formula & symmetry & method & result \\
\hline
tetragonal MgHgS$_2$ & P$\bar{4}$m2, No. 115 & PET-OMAD-S (machine-learned potential) & min. optical phonon freq. at Γ (imag. as negative) 52.05 1/cm; mean coefficient of linear thermal expansion at T = 300 K 2.889 ppm/°C; average Grüneisen parameter at 300 K 0.310; C$_P$(T = 300 K) 91.04 J/(mol K); S at 298.15 K 140.76 J/(mol K) \\
B2 CaCd & - & DFT-PBEsol & mean coefficient of linear thermal expansion at T = 300 K 20.73 ppm/°C; average Grüneisen parameter at 300 K 1.466; C$_P$(T = 300 K) 50.78 J/(mol K); S at 298.15 K 89.80 J/(mol K) \\